Calculations on BiGeMnO₅ in Pbam, no. 55 with r²SCAN+U yield a conventional cell volume of 380.5 Å³ and a number of atoms in the cell of 32.

Calculations on BaCuSi₂ in Cmcm, no. 63 with PBEsol yield a conventional cell volume of 327.5 Å³, a number of atoms in the cell of 16 and a volume per atom of 20.47 Å³.

Calculations on SbTlSe2 in R-3m with PBEsol yield a conventional cell volume (hexagonal axes, Z = 3) of 330.3 Å³.

Calculations on ordered ZnSi₀.₅Ge₀.₅N₂ in P2₁, no. 4 with r2SCAN yield a conventional cell volume (16 atoms) of 181.8 Å³ and a volume per atom of 11.36 Å³.

Calculations on Cu₂HPd₂ in P4/mmm, no. 123 with r2SCAN yield a conventional cell volume (5 atoms) of 55.90 Å³.

Calculations on Hf₃Ti in Pmm2, no. 25 with r2SCAN yield a conventional cell volume of 84.64 Å³ and a number of formula units Z of 1.

With BLYP, we obtain for Fe₁₂O₁₉Pb in P6₃/mmc, no. 194 a conventional cell volume (64 atoms) of 713.6 Å³.

With HSE06, we obtain for ordered Ba₂Mg₁.₅Zn₀.₅Al in Cm, no. 8 a conventional cell volume (20 atoms) of 686.8 Å³.

With r2SCAN, we obtain for BaCuS₂ in P4/mmm, no. 123 a conventional cell volume (Z = 1) of 96.93 Å³.

Calculations on Ag2TeS in C2 with r2SCAN yield a conventional cell volume of 186.6 Å³, a number of atoms in the cell of 8 and a volume per atom of 23.32 Å³.

With r²SCAN+rVV10, we obtain for Bi₂HgSn in R3̄m, no. 166 a conventional cell volume (hexagonal axes) of 356.3 Å³ and a number of atoms in the cell of 12.

With PBEsol, we obtain for Hf₃O₈Sn in Pmm2, no. 25 a conventional cell volume (Z = 1) of 132.0 Å³.

With r2SCAN, we obtain for CsMn₄NaP₄ in I4mm, no. 107 a conventional cell volume of 461.8 Å³ and a number of formula units Z of 2.

Calculations on BGa₃P₄ in Pmm2, no. 25 with PET-OMAD-S (machine-learned potential) yield a conventional cell volume of 140.8 Å³, a number of atoms in the cell of 8 and a volume per atom of 17.60 Å³.

Calculations on AgBS₂ in P2₁, no. 4 with r2SCAN yield a conventional cell volume of 153.2 Å³ and a number of formula units Z of 2.

With CHGNet 0.3.0 (machine-learned potential), we obtain for NbW in Cmmm a conventional cell volume (4 atoms) of 68.40 Å³ and a volume per atom of 17.10 Å³.

With r2SCAN, we obtain for Ti3PdAg2 in P4/mmm a conventional cell volume (6 atoms) of 99.20 Å³.

Calculations on KTiS2 in R-3m with PBE yield a conventional cell volume (hexagonal axes, 12 atoms) of 253.1 Å³.

With PBE, we obtain for BaF₂ in P31m, no. 157 a conventional cell volume (18 atoms) of 347.9 Å³.

With HSE06, we obtain for Ga₃InP₄ in Pmm2, no. 25 a conventional cell volume of 172.5 Å³ and a number of formula units Z of 1.

Calculations on cubic antiperovskite Ca₃GeO in Pm3̄m, no. 221 with SG4 yield a conventional cell volume (5 atoms) of 102.8 Å³ and a volume per atom of 20.56 Å³.

Calculations on At in Cmce, no. 64 with rVV10 yield a conventional cell volume of 361.9 Å³, a number of atoms in the cell of 8 and a volume per atom of 45.24 Å³.

With BEEF-vdW, we obtain for Ca₂CoO₃ in Immm, no. 71 a conventional cell volume of 151.8 Å³ and a number of atoms in the cell of 12.

With r2SCAN, we obtain for Ca₄Ga₂Zn in R3̄m, no. 166 a conventional cell volume (hexagonal axes) of 583.2 Å³ and a number of atoms in the cell of 21.